Simulation summary

PET-OMAD-S (machine-learned potential) predicts that orthorhombic W2Si3Ge in Amm2 has a unit cell volume of 165.1 Å³ and a number of formula units Z of 2.
HSE predicts that Hf4MoGa in P4/mcc has a cell volume (12 atoms) of 241.6 Å³.
r²SCAN+D3(BJ) gives monoclinic HfSnTe3S in Pm a unit cell volume (6 atoms) of 183.6 Å³.
PET-OMAD-S (machine-learned potential) predicts that cubic AlSb in F-43m has a unit cell volume of 233.2 Å³ and a number of formula units Z of 4.
optB88-vdW gives rhombohedral Sc2BiAsO6 in R3m a unit cell volume (hexagonal axes) of 443.8 Å³, a number of formula units Z of 3 and a volume per atom of 14.79 Å³.
r²SCAN gives orthorhombic Ca2Pd2Zn in Immm a unit cell volume (10 atoms) of 212.1 Å³.
GGA-PBEsol gives monoclinic GeSiN2O in Cc a volume of the unit cell (Z = 4) of 257.8 Å³ and a volume per atom of 12.89 Å³.
GGA-PBEsol predicts that rhombohedral Cd4SeTe3 in R3m has a unit cell volume (hexagonal axes) of 784.1 Å³ and a number of formula units Z of 3.
MACE-MPA-0 (machine-learned potential) predicts that rhombohedral In2Ga2PAs3 in R3m has a unit cell volume (hexagonal axes) of 625.7 Å³ and a number of formula units Z of 3.
GGA-PBEsol predicts that LaRhSi3 in I4mm has a unit-cell volume (10 atoms) of 176.0 Å³.
r²SCAN gives CuAs2O4 in P42/mbc a unit cell volume of 418.9 Å³ and a number of atoms in the cell of 28.
revPBE+D3 predicts that β-UO3 has a unit-cell volume (Z = 10) of 621.2 Å³.
r²SCAN+rVV10 predicts that La6As2TeSe3 in C2/m has a cell volume V of 707.5 Å³ and a number of atoms in the cell of 24.
PET-MAD-S 1.6 (machine-learned potential) gives tetragonal Zr2Al in I4/mcm a conventional cell volume of 255.9 Å³ and a number of atoms in the cell of 12.
GGA-PBEsol gives L10 TiGa in P4/mmm a unit cell volume of 30.41 Å³, a number of formula units Z of 1 and a volume per atom of 15.21 Å³.
GGA-PBE predicts that cubic Rb4ClF3 in Pm-3m has a unit cell volume (Z = 1) of 225.3 Å³.
rSCAN predicts that tetragonal Si2GeC in P-4m2 has a cell volume of 60.47 Å³, a number of atoms in the cell of 4 and a volume per atom of 15.12 Å³.
SevenNet-l3i5 (machine-learned potential) gives rhombohedral In2Al2N3P in R3m a unit cell volume (hexagonal axes, Z = 3) of 354.7 Å³.
rev-vdW-DF2 gives β-BiI in C2/m a unit cell volume (Z = 8) of 648.0 Å³ and a volume per atom of 40.50 Å³.
r²SCAN predicts that Y4CF6 in P42/nmc has a unit cell volume of 334.4 Å³ and a number of formula units Z of 2.
GGA-PBEsol gives V14N15 in P-6m2 a volume of the conventional unit cell (Z = 1) of 241.9 Å³ and a volume per atom of 8.340 Å³.
r²SCAN predicts that trigonal Li2SnO3 in P3_112 has a volume of the unit cell (18 atoms) of 172.1 Å³.
r²SCAN+rVV10 predicts that chalcopyrite AgAlS2 has a unit-cell volume (16 atoms) of 335.0 Å³.
MACE-MPA-0 (machine-learned potential) predicts that hexagonal Hf3Si3N8 in P-6 has a cell volume of 187.9 Å³ and a number of atoms in the cell of 14.